FeGdB₄ (Pbam, no. 55) was studied in r²SCAN (remark: metallic, and in good metals electrons carry most of the heat), where its longitudinal sound velocity equals 7.74 km s⁻¹, its sound velocity vT (shear mode) equals 5.01 km s⁻¹, its mean sound speed equals 5.50 km s⁻¹, its Debye characteristic temperature equals 765 K and its minimum phonon thermal conductivity equals 2.2 W/mK.